Within r2SCAN with spin–orbit coupling, free carriers (electrons) in rhombohedral TbTlS2 (space group R-3m, rhombohedral) is found to have a highest power factor over relaxation time (300 K) of 18 ×10¹⁰ W/(m K² s), a highest power factor over relaxation time (600 K) of 59 ×10¹⁰ W/(m K² s) and a highest power factor over relaxation time (900 K) of 95 ×10¹⁰ W/(m K² s).
P-type carriers in triclinic AuN2Te (space group P-1, triclinic) was studied in HSE06 with spin–orbit coupling, where its highest power factor over relaxation time (300 K) equals 6.9 ×10¹⁰ W/(m K² s), its highest power factor over relaxation time (600 K) equals 13 ×10¹⁰ W/(m K² s) and its highest power factor over relaxation time (900 K) equals 19 ×10¹⁰ W/(m K² s).
Free carriers (electrons) in trigonal PtP2O6F2 (space group P-3, trigonal) was studied in HSE06 with spin–orbit coupling (remark: The electrons are so heavy that they may hop rather than move in bands, which the calculation assumes), where its highest power factor over relaxation time (300 K) equals 11 ×10¹⁰ W/(m K² s), its highest power factor over relaxation time (600 K) equals 9.9 ×10¹⁰ W/(m K² s) and its highest power factor over relaxation time (900 K) equals 8.3 ×10¹⁰ W/(m K² s).
Within HSE06 with spin–orbit coupling, p-type carriers in monoclinic Ba2P7Br (space group P21/m, monoclinic) is found to have a highest power factor over relaxation time (300 K) of 12 ×10¹⁰ W/(m K² s), a highest power factor over relaxation time (600 K) of 27 ×10¹⁰ W/(m K² s) and a highest power factor over relaxation time (900 K) of 34 ×10¹⁰ W/(m K² s).
P-type carriers in monoclinic Zn2HgSe3 (space group Cc, monoclinic) was studied in HSE06 with spin–orbit coupling, where its highest power factor over relaxation time (300 K) equals 6.5 ×10¹⁰ W/(m K² s), its highest power factor over relaxation time (600 K) equals 22 ×10¹⁰ W/(m K² s) and its highest power factor over relaxation time (900 K) equals 42 ×10¹⁰ W/(m K² s).
Within r2SCAN with spin–orbit coupling, free carriers (electrons) in triclinic Se2S (space group P1, triclinic) is found to have a highest power factor over relaxation time (300 K) of 8.4 ×10¹⁰ W/(m K² s), a highest power factor over relaxation time (600 K) of 19 ×10¹⁰ W/(m K² s) and a highest power factor over relaxation time (900 K) of 31 ×10¹⁰ W/(m K² s).
P-type carriers in orthorhombic TiCaO3 was studied in r2SCAN with spin–orbit coupling, where its highest power factor over relaxation time (300 K) equals 31 ×10¹⁰ W/(m K² s), its highest power factor over relaxation time (600 K) equals 48 ×10¹⁰ W/(m K² s) and its highest power factor over relaxation time (900 K) equals 55 ×10¹⁰ W/(m K² s).
Within r2SCAN with spin–orbit coupling, electrons in Ca2BiScO6 (space group P21/c) is found to have a highest power factor over relaxation time (with a coefficient of at least 100 microvolt per K, 300 K) of 7.0 ×10¹⁰ W/(m K² s).
Electrons in Ag2CdGeTe2Se2 (space group C2) was studied in r2SCAN with spin–orbit coupling (remark: The undoped crystal's own electrons and holes change the coefficient by 10 μV/K or more up to 10¹⁸ per cm³ at 600 K and up to 10¹⁹ at 900 K, and the second set's often at heavier doping and lower temperature too. Those values hang on the gap, and on giving electrons and holes the same relaxation time. r2SCAN usually makes a gap too narrow. HSE06 gives these bands a gap of 0.67 eV), where its highest power factor over relaxation time (300 K) equals 3.5 ×10¹⁰ W/(m K² s), its highest power factor over relaxation time (600 K) equals 11 ×10¹⁰ W/(m K² s) and its highest power factor over relaxation time (900 K) equals 21 ×10¹⁰ W/(m K² s).
Holes in orthorhombic BaF2 (space group Pnma) was studied in r2SCAN with spin–orbit coupling (remark: The holes are so heavy that they may hop rather than move in bands, which the calculation assumes), where its highest power factor over relaxation time (300 K) equals 13 ×10¹⁰ W/(m K² s), its highest power factor over relaxation time (600 K) equals 16 ×10¹⁰ W/(m K² s) and its highest power factor over relaxation time (900 K) equals 16 ×10¹⁰ W/(m K² s).
Within r2SCAN with spin–orbit coupling, holes in Ba2CaWO6 (space group C2/m) is found to have a highest power factor over relaxation time (300 K) of 34 ×10¹⁰ W/(m K² s), a highest power factor over relaxation time (600 K) of 47 ×10¹⁰ W/(m K² s) and a highest power factor over relaxation time (900 K) of 51 ×10¹⁰ W/(m K² s).
Within HSE06 with spin–orbit coupling, free carriers (electrons) in β-CdAg2I4 (space group I-42m, tetragonal) is found to have a highest power factor over relaxation time (300 K) of 2.1 ×10¹⁰ W/(m K² s), a highest power factor over relaxation time (600 K) of 5.6 ×10¹⁰ W/(m K² s) and a highest power factor over relaxation time (900 K) of 9.8 ×10¹⁰ W/(m K² s).